According to PBEsol, Au2SrP (I-4m2) has a unit cell volume of 179.1 Å³ and a number of formula units Z of 2.

According to r2SCAN, GaCdAg6 (P4/mmm) has a unit cell volume of 139.4 Å³ and a number of formula units Z of 1.